DFT results

According to r²SCAN+rVV10, Tl2PrPmSe4 in P2/m, No. 10 has an electron density of states mass of 1.3 m_e, an effective density of conduction states at 300 K of 3.8e+19 per cm³, a distance to the next conduction band of 0.05 eV, a hole mass of 0.29 m_e, a hole density of states mass of 0.29 m_e and an effective density of valence states at 300 K of 3.9e+18 per cm³. According to r2SCAN, Ca2Pt2P in C2/c, No. 15 has a shear modulus of 33.3 GPa, a Young's modulus of 88.5 GPa, a Poisson ratio of 0.33, a density of 8.34 g/cm³, a hydrostatic bulk modulus of 84.5 GPa and a universal anisotropy index of 0.99. At the HSE06 level, Pt in an interstitial position in a-In0.1429Ga0.1429Zn0.1429O0.5714 (mean of the individual site values) (remark: this method failed its lab check; a learned potential made the glass; only 2 of 6 sites gave a value) shows a transition level above valence band (0/-1) of 3.29 eV and a transition level below conduction band (0/-1) of -0.68 eV. At the r2SCAN level, Na2TaBiO6 in R3, No. 146 shows a lattice constant a of 5.572 Å and a lattice constant c of 13.82 Å.